DFT results

[r2SCAN+rVV10] MgBa2P2 (Cmc21, No. 36): unit cell volume (20 atoms) = 604.2 Å³